TiP2 in Pnma, orthorhombic by r2SCAN -> volume of the conventional unit cell 170.6 Å³, number of atoms in the cell 12
3R-MoTe2 by rVV10 -> unit-cell volume (hexagonal axes, Z = 3) 239.9 Å³
Cu2B2S2TeSe in C2 by PET-OMat-S (machine-learned potential) -> volume of the conventional unit cell (16 atoms) 266.9 Å³, volume per atom 16.68 Å³
Ru5Co in P-3m1, trigonal by WC -> cell volume V 156.5 Å³, number of formula units Z 2
Mg7Cd3Zn2As8 in Pmm2, orthorhombic by r2SCANh -> unit cell volume (40 atoms) 942.8 Å³, volume per atom 23.57 Å³
K2ThI5Br in Cm by rVV10 -> volume of the conventional unit cell 823.0 Å³, number of atoms in the cell 18
ZnGa2GeN4 in Pm, monoclinic by LDA -> cell volume 89.11 Å³, number of formula units Z 1, volume per atom 11.14 Å³
HfSnSe4 in P2/m by r2SCAN+D3(BJ) -> unit cell volume (Z = 1) 155.4 Å³
CaRuO4 in I41/amd by r2SCAN -> unit-cell volume 353.5 Å³, number of atoms in the cell 24, volume per atom 14.73 Å³
Ti in Cmcm by PBE -> volume of the unit cell 69.18 Å³, number of atoms in the cell 4, volume per atom 17.29 Å³
ordered Sn0.5Ge0.5Te in Cm, monoclinic by PBE -> cell volume 248.5 Å³, number of atoms in the cell 8
Ru2IrAg in Pmmm, orthorhombic by optB88-vdW -> conventional cell volume 60.19 Å³, number of atoms in the cell 4
Rb2Pd3Te4 in Fmmm by HSE06 -> unit cell volume (36 atoms) 1180 Å³, volume per atom 32.78 Å³
InAt3 in C2/m, monoclinic by HSE06+D3(BJ) -> unit cell volume (16 atoms) 635.1 Å³, volume per atom 39.69 Å³
W3CP in Cmcm, orthorhombic by r2SCAN -> cell volume (Z = 4) 256.8 Å³
L12 LuPt3 in Pm-3m, cubic by MACE-MPA-0 (a learned potential that was trained on PBE), at its own relaxed structure and not DFT's -> unit-cell volume (Z = 1) 68.28 Å³
Nd2Ni2Al in Immm, orthorhombic by r2SCAN -> unit cell volume 200.1 Å³, number of formula units Z 2
MgO2 in Pa-3 by r2SCAN -> unit-cell volume 112.4 Å³, number of atoms in the cell 12, volume per atom 9.367 Å³
YNi2Si2 in I4/mmm by PET-OMat-S (machine-learned potential) -> volume of the unit cell 149.4 Å³, number of atoms in the cell 10
GeSi2N4 in Cc, monoclinic by MACE-MPA-0 (machine-learned potential) -> volume of the unit cell (Z = 4) 290.7 Å³, volume per atom 10.38 Å³
rock-salt TiN in Fm-3m by r2SCAN+rVV10 -> cell volume 75.41 Å³, number of atoms in the cell 8
V2SiN2S2 in P-6m2, hexagonal by PBE -> unit-cell volume (Z = 1) 81.86 Å³, volume per atom 11.69 Å³
SrNiS2O in Cmcm, orthorhombic by r2SCAN+rVV10 -> conventional cell volume (20 atoms) 336.9 Å³
Ca2SnPF3 in P63mc, hexagonal by r2SCAN -> volume of the unit cell 507.1 Å³, number of formula units Z 4